First-principles data

- Sr₂FeNbO₆ (P4/mmm, No. 123): HSE max. abs. magnetic moment per Fe atom (within atomic spheres) 4.01 μB
- CaLa₂ZnN (P4/mmm, No. 123): r²SCAN+rVV10 volume-normalized absorption cross section of a small nanosphere in water (400–700 nm) 28 μm²/μm³, volume-normalized absorption cross section of a small nanosphere in water (700–1350 nm) 10 μm²/μm³
- FeS (P2/c), double counting: fixed, bands: r2scan, kelvin: 600: r²SCAN+DMFT at 600 K with a fixed double counting minimum of the magnetic-ion character at the VBM and at the CBM (DMFT, 0 if gapless or if the gap is set by a wide band) 0.00 %
- MnNi₂AgN (P4/mmm, No. 123): r²SCAN ε2^inter(0.5 eV) 67, ε2^inter(0.75 eV) 34, ε2^inter(1 eV) 22, ε2^inter(1.25 eV) 20, ε2^inter(1.5 eV) 17, ε2^inter(2 eV) 20
- Si(110)–Mo₃Si interface, with segregated Sb: r²SCAN energy per unit interface area 1.33 J/m^2
- Mg₂NbN₃ (C2/m, No. 12): derived from r²SCAN and from AFQMC on cohesion (with the RPA's size correction) AFQMC cohesive energy per unit volume 0.512 eV/Å³
- paramontroseite VO2 (Pnma), -2.4% biaxial strain in the (010) plane: GGA-PBEsol wavenumber of the lowest-lying optical phonon at the Brillouin zone centre (negative if imaginary) 30.15 1/cm
- C₂HCuN₄O₂ (P2₁2₁2₁, No. 19): r²SCAN+rVV10 Cu 3d electron count per atom (filled states) 9.6, occupied Cu 3d band center relative to the valence band maximum -0.97 eV, C 2p electron count per atom (filled states) 2.1, occupied C 2p band center relative to the valence band maximum -6.28 eV, O 2p electron count per atom (filled states) 4.4, occupied O 2p band center relative to the valence band maximum -4.78 eV
- HgMnCl₆ (R3̄m, No. 166): r²SCAN+U+rVV10 Mn spin moment magnitude (with SOC) 3.20 μB
- BaInPdCd (R3m, No. 160): HSE elastic stiffness coefficient c13 21.07 GPa, elastic stiffness coefficient c33 46.76 GPa, elastic stiffness coefficient c44 15.64 GPa, Poisson's ratio (Voigt–Reuss–Hill average) 0.304, polycrystalline longitudinal sound velocity 3.106 km/s, polycrystalline shear wave velocity 1.648 km/s
- Sc₂MgPd₄Sn (R3̄m, No. 166): r²SCAN CIE 1976 lightness 67, CIE 1976 a* coordinate 10, CIELAB b* 2, C* (CIELAB color) 10
- Y₅MgRh₄ (P4/mmm, No. 123): r²SCAN Mg-site Vzz 0.65 ×10²¹ V/m², quadrupole asymmetry parameter for magnesium 0.00, unsigned quadrupole coupling constant (QCC) of Mg 3.10 MHz, highest nuclear quadrupole resonance frequency of magnesium 0.931 MHz